DFT results

[r2SCAN+rVV10] K2SeS2 in Cmc2_1, #36: electron effective mass along a = 0.30 m0, me* along c = 0.58 m0, electron effective mass along b = 8.6 m0
[PBEsol] MgVB4 in P6/mmm, #191: formation energy = -0.46 eV per atom
[r2SCAN] La3Pt2AuIn3 in P-62m: elastic constant C11 = 128 GPa, elastic constant C12 = 55.4 GPa, elastic constant C13 = 77.7 GPa, elastic constant C33 = 121 GPa, elastic constant C44 = 46.0 GPa
[r2SCAN] Ag6CrSiO8(101) slab in I4_1/amd, #141, outermost layer O (out of AgSiO2), subsurface Ag and, on the other side, outermost layer O, subsurface 2 Ag, 2 O, AgSiO (out of AgSiO2) and 2 Ag: surface energy γ̄ (mean of top and bottom surfaces) = 0.53 J/m^2, average of the principal surface stresses (mean of both faces, tension positive) = 0.6 N/m